r2SCAN meta-GGA run on MgZr2Al2 (P4/mbm, no. 127) finished: unit cell volume = 201.9 Å³, number of atoms in the cell = 10
r2SCAN meta-GGA run on Li8Pb3 (R-3m, no. 166) finished: conventional cell volume (hexagonal axes, 33 atoms) = 623.4 Å³
optPBE-vdW run on Hf2NbAlC4 (Pmmm, no. 47) finished: unit cell volume (Z = 1) = 94.24 Å³
DFT (PBE) run on PaCoB4 (Cmmm, no. 65) finished: unit cell volume (Z = 4) = 234.5 Å³, volume per atom = 9.770 Å³
PET-OMat-S (machine-learned potential) run on α-FeSi2 finished: cell volume V = 37.55 Å³, number of formula units Z = 1
r²SCAN+U run on YNiNbO5 (P-1, no. 2) finished: cell volume V (Z = 8) = 758.4 Å³
DFT (PBEsol) run on Cd5ZnSeS3Te2 (Cm, no. 8) finished: volume of the unit cell (24 atoms) = 652.8 Å³, volume per atom = 27.20 Å³
DFT (PBEsol) run on ordered Sn0.5Si0.5O2 (C2221, no. 20) finished: volume of the unit cell (24 atoms) = 389.9 Å³
r2SCAN meta-GGA run on LiY2H6 (Immm, no. 71) finished: volume of the conventional unit cell (Z = 2) = 205.2 Å³
r2SCAN meta-GGA run on NiPt (Pm-3m) finished: unit cell volume = 25.83 Å³, number of atoms in the cell = 2
r2SCAN meta-GGA run on MnNi4Si2Ge4 (I-42m, no. 121) finished: unit cell volume (22 atoms) = 316.6 Å³
PET-OMat-S (machine-learned potential) run on TaCoAl4 (R-3m, no. 166) finished: cell volume V (hexagonal axes) = 305.6 Å³, number of atoms in the cell = 18
r2SCAN meta-GGA run on La6AuIn5 (Immm, no. 71) finished: volume of the conventional unit cell = 730.3 Å³, number of atoms in the cell = 24
r2SCAN meta-GGA run on RhCu2Al (P4mm, no. 99) finished: volume of the conventional unit cell (Z = 1) = 50.16 Å³
r2SCAN meta-GGA run on PtZn2Si (P63/mmc) finished: unit cell volume (8 atoms) = 120.2 Å³
r²SCAN+rVV10 run on Ba2HoSbO6 (Fm-3m) finished: unit cell volume (40 atoms) = 589.6 Å³
PET-MAD-S 1.6+D3(BJ) (machine-learned potential) run on PdPtSn2S8 (P-1, no. 2) finished: unit cell volume (Z = 1) = 248.6 Å³, volume per atom = 20.72 Å³
EAM (force field) run on CoPt2Cu2Al (Fmm2) (remark: doubtful: it relaxed to a cell whose proportions differ from the given one's by over 8%) finished: conventional cell volume (Z = 4) = 319.5 Å³, volume per atom = 13.31 Å³
DFT (PBEsol) run on W17O47 (P2/m, no. 10) finished: cell volume V (Z = 1) = 860.0 Å³, volume per atom = 13.44 Å³
rVV10 run on ordered Sb2Se1.5Te1.5 (Cm, no. 8) finished: cell volume V (20 atoms) = 624.7 Å³
r²SCAN+rVV10 run on K2Ag2MgBr6 (C2/m, no. 12) finished: unit cell volume = 658.7 Å³, number of formula units Z = 2, volume per atom = 29.94 Å³
r2SCAN meta-GGA run on Ba5Nb4O15 (P-3m1) finished: volume of the unit cell (Z = 1) = 345.8 Å³, volume per atom = 14.41 Å³
r²SCAN+rVV10 run on HgSb2 (P-3m1) finished: cell volume = 85.65 Å³, number of atoms in the cell = 3
SevenNet-l3i5 (machine-learned potential) run on LaPtAuIn (R3m, no. 160) finished: unit-cell volume (hexagonal axes, Z = 3) = 283.9 Å³